First-principles data

compound; symmetry; system; theory; remark; result
SrHf7O15; P-1, triclinic; -; DFT-r2SCAN; -; "11 component of the elastic stiffness tensor in Voigt notation 197 GPa; 12 component of the elastic stiffness tensor in Voigt notation 139 GPa; 13 component of the elastic stiffness tensor in Voigt notation 107 GPa; 22 component of the elastic stiffness tensor in Voigt notation 301 GPa; 23 component of the elastic stiffness tensor in Voigt notation 97.8 GPa; 33 component of the elastic stiffness tensor in Voigt notation 371 GPa"
NaLiTa2S4; P-3m1, trigonal; -1.5% (0001) biaxial strain; DFT-PBEsol; -; "energy difference ΔE with respect to the unstrained lattice 5.635 meV/atom; direction-averaged in-plane stress σip (positive for tension) -3.550 GPa"
Fe2NiP; I-4, tetragonal; -; DFT-r2SCAN; -; total magnetic moment per atom 1.20 μB/atom
Hf5CuZn4; P4/mmm, tetragonal; -; DFT-r2SCAN; -; "DOS at the Fermi level (SOC included) 0.53 per eV per atom; E_coh with spin-orbit coupling 4.19 eV/atom"
Ta2Fe5GaB2; P4/mbm; -; DFT-r2SCAN; -; "electric field gradient Vzz at Ta 15.3 ×10²¹ V/m²; asymmetry parameter of the electric field gradient at Ta 0.08; Ta NQCC (absolute value) 1172 MHz; highest zero-field quadrupole resonance frequency of the Ta nuclei 251 MHz; electric field gradient Vzz at Ga 1.66 ×10²¹ V/m²; asymmetry parameter of the electric field gradient at Ga 0.49"
lithium yttrium polyphosphate; C2/c, monoclinic; -; r2SCAN shifted to the HSE06 gap; -; "static refractive index n(0) 1.60; electronic contribution to the dielectric constant 2.57; RI at 589 nm 1.62; optical anisotropy Δn in the long-wavelength limit 0.028; 589 nm birefringence 0.029; νd 80"
FeNi6Rh; P4/mmm, tetragonal; -; r2SCAN + spin-orbit coupling; -; "magnetocrystalline anisotropy constant -0.79 MJ/m³; magnetocrystalline anisotropy (MCA) -0.063 meV per magnetic atom; spin-only saturation magnetization μ₀M_s 1.12 T"
a-Ge0.14Sb0.15Se0.36S0.35; -; -; r2SCAN with HSE06's shift; a learned potential made the glass; refractive index at a wavelength of 1550 nm 2.548
La4CrOS6; Cm, monoclinic; -; DFT-r2SCAN; -; total magnetic moment per atom 0.00 μB/atom
NdPaC2; R-3m, rhombohedral; -; DFT-HSE06; -; ΔHf -0.42 eV/atom
KTiCd5; P-1, triclinic; -; DFT-r2SCAN; -; ΔHf -0.06 eV/atom
SnSi3; P3m1; -3% uniaxial strain along [0001]; DFT-r2SCAN; -; "lowest zone-centre optic mode frequency (negative when imaginary) 61.43 cm-1; Tr(κL)/3 at 300 K 55.62 W/(m K); lattice thermal conductivity κ⊥ (normal to c) at 300 K 66.30 W/(m K); phonon thermal conductivity along the c-axis at 300 K 34.27 W/(m K); average κL at 300 K (isotopically pure) 63.73 W/(m K)"
Sc3SbTe3; I4132, cubic; -; r2SCAN+rVV10; -; "average Bader volume per Sc atom 11.9 Å3; average Bader volume per Sb atom 38.0 Å3; average Bader volume per Te atom 41.8 Å3"
MnFePd2Ni4; P4/mmm, tetragonal; +0.5% (001) biaxial strain; optB88-vdW; -; total magnetic moment per atom 1.20 μB/atom
Sc3NiPt2In3; P-62m, hexagonal; -; DFT-r2SCAN; -; phonon cutoff energy 30 meV
Pt2AuGa4; C2/m, monoclinic; -; DFT-r2SCAN; -; "reflectance dip wavelength 440 nm; reflectivity at the dip 46 %"
Na5CrCl8; Cmmm, orthorhombic; -; r2SCAN+U+rVV10; -; "Cr–Cl nearest-neighbor distance 2.37 Å; Na–Cl nearest-neighbor distance 2.71 Å"
Al3Mo on amorphous HfO2; -; -; r2SCAN with HSE06 band edges; "a learned potential made the glass; doubtful"; barrier height ΦBp 4.416 eV
SbS2; P21, monoclinic; -; DFT-HSE06; -; "computed minimum vertical gap between the valence and conduction bands 1.82 eV; computed band gap with SOC 1.67 eV; computed direct band gap with SOC 1.70 eV"
Ca6Zn2N; Fm-3m, cubic; -; DFT-r2SCAN; -; "11 component of the elastic stiffness tensor in Voigt notation 43.3 GPa; 12 component of the elastic stiffness tensor in Voigt notation 26.5 GPa; 44 component of the elastic stiffness tensor in Voigt notation 27.4 GPa"
Na2Mg2AsP; P4mm, tetragonal; -; DFT-r2SCAN; -; "E above hull 5 meV/atom; E_coh per atom 2.75 eV/atom; D_calc 2.51 g/cm3"
Rb3VSe4; I-43m, cubic; -; PET-OMat-S (machine-learned potential); -; atomic volume 36.7 Å3/atom
Y2InSbO7; Imma, orthorhombic; -; DFT-r2SCAN; -; "electronic contribution to the dielectric constant 4.02; lattice contribution to the permittivity ε_latt 15.4; refraction index 2.00; birefringence magnitude 0.009; normal-incidence reflectance below the band gap 0.112; electronic part of the polarisability (αel) 16.9 Å³ per formula unit"
Li4NpO5(110) surface; I4/m, tetragonal; Li-terminated, with O and Li beneath; DFT-r2SCAN; -; specific surface energy 0.59 J/m^2
half-Heusler TiFeSb(110) surface; -; TiFeSb-terminated, with TiFeSb beneath; DFT-r2SCAN; -; scalar surface stress ½ Tr f (positive if tensile) 0.9 N/m
Zr4CoC2; Cmcm, orthorhombic; -; DFT-r2SCAN; -; "plasma frequency 2.25 eV; √⟨v_F²⟩ 2.85 ×10⁵ m/s; interconnect figure of merit ρλ 30.9 ×10⁻¹⁶ Ω m²; minimum unscreened plasma frequency 1.45 eV; maximum plasma energy ħω_p 3.21 eV; resistivity–mean free path product along the best axis 17.0 ×10⁻¹⁶ Ω m²"
Ba3SrO4; Pm-3m, cubic; -; DFT-r2SCAN; -; electron effective mass 0.51 m0
Mg6CuIn; I4/mmm, tetragonal; -; DFT-r2SCAN; -; "average Bader volume per Mg atom 16.2 Å3; average Bader volume per Cu atom 27.9 Å3; average Bader volume per In atom 40.6 Å3"
NiBi2O6; P42/mnm, tetragonal; -; PET-OMat-S (machine-learned potential); -; lowest zone-centre optic mode frequency (negative when imaginary) -81.97 cm-1
La4Sn5Ge2; P2/m; -; DFT-r2SCAN; -; "11 component of the elastic stiffness tensor in Voigt notation 98.1 GPa; 12 component of the elastic stiffness tensor in Voigt notation 42.1 GPa; 13 component of the elastic stiffness tensor in Voigt notation 42.1 GPa; 22 component of the elastic stiffness tensor in Voigt notation 98.5 GPa; 23 component of the elastic stiffness tensor in Voigt notation 42.4 GPa; 33 component of the elastic stiffness tensor in Voigt notation 98.0 GPa"
KEuGeS4; P21, monoclinic; -; vdW-DF-cx; -; ΔHf -1.19 eV/atom
Sr4P2O; Cmce, orthorhombic; -; r2SCAN+rVV10; -; "m*_DOS (electrons) 0.41 m0; effective density of states for electrons at T = 300 K 6.5e+18 per cm³; spacing of the two lowest CBs 0.57 eV; effective mass of a hole (m*h) 1.4 m0; hole DOS mass mdh 2.7 m0; effective valence band density of states (300 K) 1.1e+20 per cm³"